r²SCAN+rVV10 predicts that the neutral point defect V_Ag in tetragonal Ag2BeSiTe4 (I-4, No. 82) (site 2a at 0 0 0, Ag-rich) has an energy of formation of 0.38 eV.
r2SCAN gives monoclinic Ce3NdY2N6 (C2/m, No. 12) a net magnetic moment excluding Nd 4f moments of 0.00 μB per formula unit.